Formula	Space group	System	Functional	Remark	Result
MnPdCu6	P-6m2	-	DFT (r2SCAN)	-	400–700 nm absorption cross section per volume of a sphere in water in the small-particle limit 18 μm²/μm³; 700–1350 nm absorption cross section per volume of a sphere in water in the small-particle limit 5.0 μm²/μm³
C2H5F6N2As	P21/c	-	PET-MAD-S 1.6+D3(BJ) (machine-learned potential)	-	atomic volume 10.2 Å³/atom
MgB9N	R-3m	-	DFT (r2SCAN)	-	∂Pa/∂T at constant strain at 300 K 2.6 MPa/K; ∂Pb/∂T at constant strain at 300 K 2.6 MPa/K; thermal pressure coefficient along the c axis at 300 K 2.9 MPa/K
NbSe2Br2	C2/m	at T = 600 K	r2SCAN+rVV10	-	50% thermal conductivity accumulation frequency at 100 nm grain size 41 1/cm; 90% thermal conductivity accumulation frequency at 100 nm grain size 79 1/cm
Mg4Cu3Ag	P4/mmm	-	DFT (r2SCAN)	-	real dielectric function ε1(633 nm) -18; ε2 at 633 nm 23
GdMn4Al8	I4/mmm	-	DFT (r2SCAN)	-	magnetic moment per atom 0.29 μB per atom
AuSnAs	C2	-	r2SCAN+rVV10	-	C11 57.2 GPa; C12 49.4 GPa; C13 57.7 GPa; C22 181 GPa; C23 67.6 GPa; C33 135 GPa
MgAl2TiO6	R3	F incorporated on the O sublattice (F_O), Wyckoff site 9b, x = 0.06, y = 0.7, z = 0.28, growth conditions minimizing the defect formation energy	r2SCAN with HSE06 band edges	further charges may be stable	charge-state +1 formation energy (EF at the VB maximum) -3.17 eV
Sr2ZnSi3	Fmmm	-	DFT (r2SCAN)	-	400–700 nm absorption cross section per volume of a sphere in water in the small-particle limit 11 μm²/μm³; 700–1350 nm absorption cross section per volume of a sphere in water in the small-particle limit 11 μm²/μm³
Y3InO6	R-3	negative charge carriers (e⁻)	HSE06 with spin–orbit coupling	-	thermoelectric power at 900 K and a carrier density of 1e+18 cm⁻³ -536 uV/K; thermoelectric power at 900 K and a carrier density of 1e+19 cm⁻³ -340 uV/K; thermoelectric power at 900 K and a carrier density of 1e+20 cm⁻³ -158 uV/K
4H-SiC	-	As incorporated on the Si sublattice neighboring a Si-site vacancy (As_Si–V_Si)	DFT (r2SCAN)	As_Si–v_Si can rearrange into a lower defect; v_Si can rearrange into a lower defect	binding energy (As_Si^{•} + V_Si′′ -> (As_Si–V_Si)′, positive if bound) 1.06 eV; binding energy (As_Si^{•} + V_Si′′′ -> (As_Si–V_Si)′′, positive if bound) 1.44 eV
vacancy-ordered double perovskite Rb2ZrCl6	-	-	hybrid DFT (HSE06)	-	ε∞ 2.87; refr. index 1.69; n_max − n_min 0.000; electronic zero-frequency reflectivity R(0) 0.066; electronic dipole polarizability 23.3 Å³ per formula unit
CaEu2Zn2Ga	I4mm	-	DFT (r2SCAN)	-	magnetic moment per atom 2.38 μB per atom
Sc11Mg9Pd4	Cmmm	-	DFT (r2SCAN)	-	density of states at the Fermi energy 0.91 per eV per atom
YPd8Cu4	C2/m	neutral Pd-site vacancy (V_Pd) (14-fold site), 26-atom supercell, elemental reference states	PET-MAD-S 1.6 (machine-learned potential)	-	energy of formation 1.44 eV
ZrNiP2	P4/nmm	-	DFT (r2SCAN)	-	formation enthalpy -1.03 eV/atom